{"compound": "Y-Mg-Ag compound Y3Mg2Ag", "space_group": "P4/mmm", "method": "DFT (r2SCAN)", "perceptual lightness L*": 77, "redness (a*)": -1, "CIE b*": 4, "C* (CIELAB color)": 4}
{"compound": "C12H16NiO2S8", "space_group": "P-1", "method": "HISS", "effective mass of electrons [mₑ]": 2.09}